Simulation summary

Task: estimate the r2SCAN+U result for AgCoF₅ (C2/c, no. 15).
Answer: crystal density 4.54 g/cm3 and energy relative to competing phases 5 meV atom⁻¹

Task: estimate the r²SCAN result for N₄TiW₃ (Pm-3m, no. 221).
Answer: crystal density 13.64 g/cm3, cohesive energy per atom 6.28 eV per atom and N(EF) 0.58 per eV per atom

Q: What does r²SCAN give for O₃Rb₂Zn₂ (C2/m, no. 12)?
A: The crystal density is 5.05 g/cm3, the energy relative to competing phases is 12 meV atom⁻¹ and the cohesive energy per atom is 3.33 eV per atom.

Q: What does r2SCAN+rVV10 give for Ga₁₁Li₅Sb₆Se₁₂Si (P1, no. 1)?
A: The crystal density is 4.68 g/cm3, the energy relative to competing phases is 33 meV atom⁻¹ and the cohesive energy per atom is 3.41 eV per atom.

Q: What does r2SCAN+rVV10 give for La₀.₅Ti₀.₅Ox glass (remark: a learned potential made the glass)?
A: The volumetric mass density is 5.23 g/cm3.

Q: What does r²SCAN give for CoCuSc₂Sn₂ (P3m1, no. 156)?
A: The crystal density is 6.60 g/cm3, the energy relative to competing phases is 41 meV atom⁻¹, the cohesive energy per atom is 4.37 eV per atom and the N(EF) is 0.46 per eV per atom.

Task: estimate the r2SCAN+rVV10 result for amorphous Sn53In47 oxide (remark: a learned potential made the glass).
Answer: mass per unit volume 6.723 g/cm3, modulus of elasticity 125.377 GPa, mean coordination of the cations 5.866, average bond length d_avg 2.112 Å and formation energy -1.778 eV per atom

Task: estimate the r²SCAN result for CaSSeY (P4mm, no. 99) (2:2 superlattice).
Answer: crystal density 4.287 g/cm3, mean nearest-neighbour (NN) spacing 2.790 Å, a-axis lattice constant 4.038 Å, c lattice constant 11.40 Å, average distance from Se to its 6 nearest neighbors 2.881 Å and average distance from S to its 6 nearest neighbors 2.828 Å

Q: What does r²SCAN give for CaGa₅O₈ (F-43m, no. 216)?
A: The crystal density is 5.40 g/cm3, the energy relative to competing phases is 155 meV atom⁻¹, the cohesive energy per atom is 4.86 eV per atom and the N(EF) is 0.10 per eV per atom.

Q: What does r²SCAN give for Ag₂O₄RuZn (C2/m, no. 12)?
A: The crystal density is 7.88 g/cm3, the energy relative to competing phases is 222 meV atom⁻¹, the cohesive energy per atom is 3.80 eV per atom and the N(EF) is 0.41 per eV per atom.

Q: What does r2SCAN+U give for CaNiO2 (R-3m)?
A: The crystal density is 4.88 g/cm3 and the energy relative to competing phases is 57 meV atom⁻¹.

Task: estimate the r²SCAN result for CaCu₂O₂ (Pnma, no. 62).
Answer: crystal density 4.85 g/cm3, energy relative to competing phases 52 meV atom⁻¹ and cohesive energy per atom 4.67 eV per atom

Task: estimate the r2SCAN+rVV10 result for RbSb₂Sn₂ (C2/m, no. 12).
Answer: crystal density 5.45 g/cm3, energy relative to competing phases 29 meV atom⁻¹, cohesive energy per atom 2.93 eV per atom and N(EF) 0.23 per eV per atom

Q: What does r²SCAN give for non-crystalline Co₀.₃₉B₀.₂₃Fe₀.₂₁Zr₀.₁₇ (remark: a learned potential made the glass)?
A: The volumetric mass density is 7.49 g/cm3.

Q: What does r2SCAN+D3(BJ) give for Nb₃S₈Ti (C2/m, no. 12)?
A: The crystal density is 4.189 g/cm3, the mean nearest-neighbour (NN) spacing is 2.446 Å, the a-axis lattice constant is 11.70 Å, the b lattice parameter is 6.748 Å, the c lattice constant is 8.274 Å and the ∠(a, c) of the conventional cell is 134.9 °.

Q: What does LAK give for NaCaP (P-62m)?
A: The crystal density is 2.13 g/cm3.